PET-OMat-S (machine-learned potential) run on triclinic As1 Cd1 P1 Sn1 (P1) finished: bulk modulus = 48 GPa
r2SCAN run on tetragonal Hf1 Ir1 Zr2 (I4̄2m) finished: field gradient Vzz (Hf) = 8.71 ×10²¹ V/m², quadrupole coupling size (Hf) = 710 MHz, highest NQR line (Hf) = 151 MHz
HSE06 run on cubic O3 Ra1 Sn1 (Pm3̄m) finished: theoretical least direct gap = 2.23 eV, theoretical band gap with spin-orbit coupling = 2.01 eV, theoretical least direct gap with spin-orbit coupling = 2.01 eV
r2SCAN+U+rVV10 run on monoclinic Cl6 Cr1 Cs1 Y1 (C2) finished: field gradient Vzz (Cs) = -5.71 ×10²¹ V/m², field gradient's asymmetry (Cs) = 0.05, quadrupole coupling size (Cs) = 0.474 MHz, highest NQR line (Cs) = 0.102 MHz, field gradient Vzz (Y) = -3.23 ×10²¹ V/m², field gradient's asymmetry (Y) = 0.44
r2SCAN run on hexagonal Ga3 Nb2 Zr3 (P6₃/mcm) finished: resistivity times mean free path along worst axis = 32.7 ×10⁻¹⁶ Ω m²
r2SCAN run on hexagonal Ca3 Co1 In3 Sn2 (P6̄2m) finished: volume = 24.7 Å³ per atom
r2SCAN+rVV10 and r2SCAN run on rhombohedral Au1 Ba2 P1 (R3m) finished: elastic constant (C11) = 47.3 GPa, elastic constant (C12) = 22.3 GPa, elastic constant (C13) = 19.3 GPa, elastic constant (C33) = 47.9 GPa, elastic constant (C44) = 17.0 GPa, elastic constant (C14) = -3.3 GPa
r2SCAN+rVV10 run on TiN(100) [Fm3̄m] on top of CaF₂(110) [Fm3̄m], fit 2 (remark: this method failed a lab check: work of separation) finished: work of separation = 0.846 J/m²